DFT results

[r²SCAN+SOC] Cs2Se3Sn (C2/m, monoclinic), holes in the valence band: maximum PF/τ at room temperature = 12 ×10¹⁰ W/(m K² s), maximum PF/τ at 600 K = 14 ×10¹⁰ W/(m K² s), maximum PF/τ at 900 K = 14 ×10¹⁰ W/(m K² s)
[HSE06+SOC] Al3AsTe3 (Cm, monoclinic), n-type carriers: maximum PF/τ at room temperature = 10 ×10¹⁰ W/(m K² s), maximum PF/τ at 600 K = 32 ×10¹⁰ W/(m K² s), maximum PF/τ at 900 K = 65 ×10¹⁰ W/(m K² s)
[HSE06+SOC] wurtz-stannite CdGeLi2O4, n-type carriers: maximum PF/τ at room temperature = 2.6 ×10¹⁰ W/(m K² s), maximum PF/τ at 600 K = 7.1 ×10¹⁰ W/(m K² s), maximum PF/τ at 900 K = 13 ×10¹⁰ W/(m K² s)
[r²SCAN+SOC] Be2SiO4 (R-3), holes: maximum PF/τ at room temperature = 16 ×10¹⁰ W/(m K² s), maximum PF/τ at 600 K = 27 ×10¹⁰ W/(m K² s), maximum PF/τ at 900 K = 32 ×10¹⁰ W/(m K² s)
[HSE06+SOC] AsSb2Se2 (C2/m, monoclinic), holes in the valence band: maximum power factor per unit relaxation time (PF/τ) for Seebeck magnitudes ≥ 100 μV/K at room temperature = 2.6 ×10¹⁰ W/(m K² s), maximum power factor per unit relaxation time (PF/τ) for Seebeck magnitudes ≥ 100 μV/K at 600 K = 13 ×10¹⁰ W/(m K² s)
[r²SCAN+SOC] Lu4O12Zr3 (P-1, triclinic), n-type carriers: maximum PF/τ at room temperature = 6.6 ×10¹⁰ W/(m K² s), maximum PF/τ at 600 K = 13 ×10¹⁰ W/(m K² s), maximum PF/τ at 900 K = 15 ×10¹⁰ W/(m K² s)
[r²SCAN+SOC] As4HfNi2Pd2TiZr (Pm, monoclinic), holes in the valence band (remark: The undoped crystal's own electrons and holes change the coefficient by 10 μV/K or more up to 10²⁰ per cm³ at 300 K, up to 10²¹ at 600 K and up to 10²¹ at 900 K, and the second set's often at heavier doping and lower temperature too. Those values, of which some even have their sign reversed, hang on the overlap, and on giving electrons and holes the same relaxation time. r2SCAN can close a real gap. HSE06 gives these bands no gap): maximum PF/τ at room temperature = 5.1 ×10¹⁰ W/(m K² s), maximum PF/τ at 600 K = 5.2 ×10¹⁰ W/(m K² s), maximum PF/τ at 900 K = 2.6 ×10¹⁰ W/(m K² s)
[r²SCAN+SOC] olivine-type LiO4ScSi, holes in the valence band: maximum PF/τ at room temperature = 21 ×10¹⁰ W/(m K² s), maximum PF/τ at 600 K = 29 ×10¹⁰ W/(m K² s), maximum PF/τ at 900 K = 31 ×10¹⁰ W/(m K² s)
[HSE06+SOC] SnO (Pca21), holes: maximum PF/τ at room temperature = 7.5 ×10¹⁰ W/(m K² s), maximum PF/τ at 600 K = 19 ×10¹⁰ W/(m K² s), maximum PF/τ at 900 K = 32 ×10¹⁰ W/(m K² s)
[HSE06+SOC] AsBO3Sr3 (P6_3/mmc, hexagonal), n-type carriers: maximum power factor per unit relaxation time (PF/τ) for Seebeck magnitudes ≥ 100 μV/K at room temperature = 2.1 ×10¹⁰ W/(m K² s)
[HSE06+SOC] N5Si3Y (P2_12_12_1, orthorhombic), holes in the valence band: maximum PF/τ at room temperature = 10 ×10¹⁰ W/(m K² s), maximum PF/τ at 600 K = 13 ×10¹⁰ W/(m K² s)
[HSE06+SOC] O9S2Zn3 (Cmcm, orthorhombic), holes in the valence band: maximum PF/τ at room temperature = 6.6 ×10¹⁰ W/(m K² s), maximum PF/τ at 600 K = 11 ×10¹⁰ W/(m K² s), maximum PF/τ at 900 K = 14 ×10¹⁰ W/(m K² s)
[r²SCAN+SOC] O5V2 (P2_1/c, monoclinic), n-type carriers: maximum PF/τ at room temperature = 13 ×10¹⁰ W/(m K² s), maximum PF/τ at 600 K = 37 ×10¹⁰ W/(m K² s), maximum PF/τ at 900 K = 56 ×10¹⁰ W/(m K² s)
[HSE06+SOC] GaGePSr2 (P2_1/m, monoclinic), holes in the valence band: maximum PF/τ at room temperature = 4.7 ×10¹⁰ W/(m K² s), maximum PF/τ at 600 K = 13 ×10¹⁰ W/(m K² s), maximum PF/τ at 900 K = 20 ×10¹⁰ W/(m K² s)
[HSE06+SOC] ZnGa2Te3Se (P1), electrons: maximum PF/τ at room temperature = 7.6 ×10¹⁰ W/(m K² s), maximum PF/τ at 600 K = 27 ×10¹⁰ W/(m K² s), maximum PF/τ at 900 K = 50 ×10¹⁰ W/(m K² s)
[HSE06+SOC] B2F8Sn (C2/m, monoclinic), holes in the valence band: maximum PF/τ at room temperature = 14 ×10¹⁰ W/(m K² s), maximum PF/τ at 600 K = 25 ×10¹⁰ W/(m K² s), maximum PF/τ at 900 K = 33 ×10¹⁰ W/(m K² s)
[HSE06+SOC] Al2O4Sn (Ama2, orthorhombic), holes in the valence band: maximum PF/τ at room temperature = 17 ×10¹⁰ W/(m K² s), maximum PF/τ at 600 K = 27 ×10¹⁰ W/(m K² s), maximum PF/τ at 900 K = 31 ×10¹⁰ W/(m K² s)
[HSE06+SOC] N2WZn (P6_3mc, hexagonal), n-type carriers: maximum power factor per unit relaxation time (PF/τ) for Seebeck magnitudes ≥ 100 μV/K at room temperature = 15 ×10¹⁰ W/(m K² s)
[HSE06+SOC] Zn3Se2S (Cc), holes: maximum power factor per unit relaxation time (PF/τ) for Seebeck magnitudes ≥ 100 μV/K at room temperature = 7.5 ×10¹⁰ W/(m K² s), maximum power factor per unit relaxation time (PF/τ) for Seebeck magnitudes ≥ 100 μV/K at 600 K = 29 ×10¹⁰ W/(m K² s)
[r²SCAN+SOC] CaSSeSn (Pmm2, orthorhombic), n-type carriers (remark: The undoped crystal's own electrons and holes change the coefficient by 10 μV/K or more up to 10¹⁸ per cm³ at 300 K, up to 10¹⁹ at 600 K and up to 10¹⁹ at 900 K, and the second set's often at heavier doping and lower temperature too. Those values, of which some even have their sign reversed, hang on the gap, and on giving electrons and holes the same relaxation time. r2SCAN usually makes a gap too narrow. HSE06 gives these bands a gap of 0.13 eV): maximum power factor per unit relaxation time (PF/τ) for Seebeck magnitudes ≥ 100 μV/K at room temperature = 1.6 ×10¹⁰ W/(m K² s), maximum power factor per unit relaxation time (PF/τ) for Seebeck magnitudes ≥ 100 μV/K at 600 K = 12 ×10¹⁰ W/(m K² s)
[r²SCAN+SOC] Ga5La3O14Si (P3, trigonal), holes in the valence band (remark: The holes are so heavy that they may hop rather than move in bands, which the calculation assumes): maximum PF/τ at room temperature = 11 ×10¹⁰ W/(m K² s), maximum PF/τ at 600 K = 11 ×10¹⁰ W/(m K² s), maximum PF/τ at 900 K = 11 ×10¹⁰ W/(m K² s)
[r²SCAN+SOC] R-Nb2O5 (C2/m, monoclinic), n-type carriers: maximum PF/τ at room temperature = 4.4 ×10¹⁰ W/(m K² s), maximum PF/τ at 600 K = 15 ×10¹⁰ W/(m K² s), maximum PF/τ at 900 K = 28 ×10¹⁰ W/(m K² s)
[r²SCAN+SOC] CaO12Pd2Sr7 (R32, rhombohedral), n-type carriers: maximum PF/τ at room temperature = 19 ×10¹⁰ W/(m K² s), maximum PF/τ at 600 K = 25 ×10¹⁰ W/(m K² s), maximum PF/τ at 900 K = 24 ×10¹⁰ W/(m K² s)
[HSE06+SOC] Ca2HfS4 (Cmmm, orthorhombic), n-type carriers: maximum power factor per unit relaxation time (PF/τ) for Seebeck magnitudes ≥ 100 μV/K at room temperature = 7.7 ×10¹⁰ W/(m K² s)
[r²SCAN+SOC] NbP (I4_1md, tetragonal), n-type carriers (remark: The undoped crystal's own electrons and holes change the coefficient by 10 μV/K or more up to 10²⁰ per cm³ at 300 K, up to 10²¹ at 600 K and up to 10²¹ at 900 K, and the second set's often at heavier doping and lower temperature too. Those values hang on the overlap, and on giving electrons and holes the same relaxation time. r2SCAN can close a real gap. HSE06 gives these bands no gap): maximum PF/τ at room temperature = 20 ×10¹⁰ W/(m K² s), maximum PF/τ at 600 K = 56 ×10¹⁰ W/(m K² s), maximum PF/τ at 900 K = 66 ×10¹⁰ W/(m K² s)
[HSE06+SOC] Ba4BiAsO (I4mm), electrons: maximum PF/τ at room temperature = 2.5 ×10¹⁰ W/(m K² s), maximum PF/τ at 600 K = 6.7 ×10¹⁰ W/(m K² s), maximum PF/τ at 900 K = 16 ×10¹⁰ W/(m K² s)
[r²SCAN+SOC] Cu2ZnO4 (I41/amd), holes (remark: The undoped crystal's own electrons and holes change the coefficient by 10 μV/K or more up to 10¹⁹ per cm³ at 600 K and up to 10²⁰ at 900 K, and the second set's often at heavier doping and lower temperature too. Those values, of which some even have their sign reversed, hang on the gap, and on giving electrons and holes the same relaxation time. r2SCAN usually makes a gap too narrow. HSE06 gives these bands a gap of 2.26 eV): maximum PF/τ at room temperature = 39 ×10¹⁰ W/(m K² s), maximum PF/τ at 600 K = 54 ×10¹⁰ W/(m K² s), maximum PF/τ at 900 K = 58 ×10¹⁰ W/(m K² s)
[r²SCAN+SOC] C2H3KS3 (P21/c), electrons: maximum PF/τ at room temperature = 11 ×10¹⁰ W/(m K² s), maximum PF/τ at 600 K = 13 ×10¹⁰ W/(m K² s), maximum PF/τ at 900 K = 14 ×10¹⁰ W/(m K² s)
[r²SCAN+SOC] H7K2O9P3 (P-1, triclinic), n-type carriers: maximum PF/τ at room temperature = 8.1 ×10¹⁰ W/(m K² s), maximum PF/τ at 600 K = 8.6 ×10¹⁰ W/(m K² s), maximum PF/τ at 900 K = 8.8 ×10¹⁰ W/(m K² s)
[r²SCAN+SOC] marcasite-type RuSb2, n-type carriers (remark: The undoped crystal's own electrons and holes change the coefficient by 10 μV/K or more up to 10¹⁹ per cm³ at 300 K, up to 10²⁰ at 600 K and up to 10²⁰ at 900 K, and the second set's often at heavier doping and lower temperature too. Those values, of which some even have their sign reversed, hang on the gap, and on giving electrons and holes the same relaxation time. HSE06 gives these bands a gap of 0.52 eV): maximum power factor per unit relaxation time (PF/τ) for Seebeck magnitudes ≥ 100 μV/K at 600 K = 25 ×10¹⁰ W/(m K² s)
[HSE06+SOC] BaCu2GeS3Se (P1, triclinic), holes in the valence band: maximum PF/τ at room temperature = 3.4 ×10¹⁰ W/(m K² s), maximum PF/τ at 600 K = 8.9 ×10¹⁰ W/(m K² s), maximum PF/τ at 900 K = 15 ×10¹⁰ W/(m K² s)
[r²SCAN+SOC] Ti2Ni2AlSb (I-42d), holes (remark: The undoped crystal's own electrons and holes change the coefficient by 10 μV/K or more up to 10¹⁹ per cm³ at 600 K and up to 10²⁰ at 900 K, and the second set's often at heavier doping and lower temperature too. Those values, of which some even have their sign reversed, hang on the gap, and on giving electrons and holes the same relaxation time. HSE06 gives these bands a gap of 0.79 eV): maximum PF/τ at room temperature = 30 ×10¹⁰ W/(m K² s), maximum PF/τ at 600 K = 40 ×10¹⁰ W/(m K² s), maximum PF/τ at 900 K = 40 ×10¹⁰ W/(m K² s)